Simulation summary

SevenNet-0 (machine-learned potential) run on monoclinic BaPt2InSn (P21/m, no. 11) finished: formation energy from the elements = -0.80 eV/atom
r2SCAN+U+rVV10 run on orthorhombic ScVO2Cl2 (Pmm2, no. 25) finished: formation energy from the elements = -2.68 eV/atom
DFT-LDA run on trigonal SrGeSeO6 (P312, no. 149) (remark: doubtful: it includes the strain energy of another functional's geometry) finished: formation energy from the elements = -1.98 eV/atom
r2SCAN meta-GGA run on tetragonal NaAg2PS4 (I-42m, no. 121) finished: formation energy from the elements = -0.53 eV/atom
SevenNet-0 (machine-learned potential) run on tetragonal Mo5RhAl2 (P-4m2, no. 115) finished: formation energy from the elements = -0.32 eV/atom
DFT (PBEsol) run on trigonal Na2KAt3 (P-3m1, no. 164) finished: formation energy from the elements = -1.28 eV/atom
r2SCAN meta-GGA run on orthorhombic Eu2Pt3Sn5 (Cmc21, no. 36) finished: formation energy from the elements = -0.81 eV/atom
r2SCAN+rVV10 run on monoclinic K3PrTb2Te6 (C2/m, no. 12) finished: formation energy from the elements = -1.67 eV/atom
r2SCAN+rVV10 run on triclinic C10H7Br2NO3S (P-1, no. 2) finished: formation energy from the elements = -0.20 eV/atom
r2SCAN+rVV10 run on triclinic C10H14Cl2N4OZn (P-1, no. 2) finished: formation energy from the elements = -0.24 eV/atom
r2SCAN meta-GGA run on hexagonal SmCrGe3 (P63/mmc, no. 194) finished: formation energy from the elements = -0.43 eV/atom
r2SCAN+D4 run on AlB2-type LuB2 (P6/mmm, no. 191) finished: formation energy from the elements = -0.80 eV/atom
PET-MAD (a learned potential that was trained on r2SCAN), at its own relaxed structure and not DFT's run on cubic BaF2 (Fm-3m, no. 225) finished: formation energy from the elements = -4.22 eV/atom [measured: formation enthalpy -1207.1 kJ/mol, or -4.1703 eV/atom (298 K)]
MS2 run on tetragonal Hf3Si2 (P4/mbm, no. 127) finished: formation energy from the elements = -0.74 eV/atom
r2SCAN meta-GGA run on orthorhombic Hf3Mn4P4 (Immm, no. 71) finished: formation energy from the elements = -0.91 eV/atom
r2SCAN+rVV10 run on rhombohedral BiAlO3 (R3c) finished: formation energy from the elements = -2.35 eV/atom